Compound & Functional & Calculated band gap, with any spin-orbit shift, less the depth of the self-trapped electron's level [eV] \\
\hline
wolframite indium orthotantalate & derived from HSE06, and from the study of self-trapping (r2SCAN, with the carrier's self-interaction removed), with any spin-orbit correction & 4.62 \\